First-principles data

- CoCrS3 in P21/m, at 300 K: r2SCAN meta-GGA frequency below which heat is carried in 100 nm grains (50%) 104 cm-1, frequency below which heat is carried in 100 nm grains (90%) 203 cm-1
- 1T-HfSe2 in P-3m1: r2SCAN+rVV10 lattice constant a 3.749 Å, lattice constant c 6.210 Å, density 7.391 g/cm³, mean distance to the nearest neighbour 2.666 Å, shortest distance from Se to its first shell of neighbours 2.666 Å, longest distance from Se to its first shell of neighbours 2.666 Å; vs observed: a = 3.745, c = 6.16 Å (hexagonal), density = 7.46 g/cm³
- CaHfNbIr2 in I-4m2, no. 119: revTPSS density of states within about 0.2 eV of the Fermi level 0.567 states/eV per atom
- Cd2SnSiAs4 in I-42m: PET-MAD-S 1.6 (machine-learned potential) (remark: without LO-TO splitting) top optical phonon 378 cm-1
- Pt5As2 in C2/c: r2SCAN meta-GGA interband ε2 (0.5 eV) 62, interband ε2 (0.75 eV) 42, interband ε2 (1 eV) 43, interband ε2 (1.25 eV) 36, interband ε2 (1.5 eV) 29, interband ε2 (2 eV) 23
- KNaTeBr6 in P312, no. 149: GGA-PBEsol shear modulus (Hill average) 3.23 GPa, Young's modulus (Hill average) 8.70 GPa, elastic constant C11 17.00 GPa, elastic constant C12 10.60 GPa, elastic constant C13 6.74 GPa
- Tm2Hg in Pnma, (011) surface: r2SCAN+rVV10 work function 3.58 eV
- BaF2, Ba migration by the vacancy mechanism, fluorite-type, charge -2: RPA+ on r2SCAN's orbitals (remark: not checked against measurements) migration barrier (one hop, over the shortest distance, 4.38 Å) 2.18 eV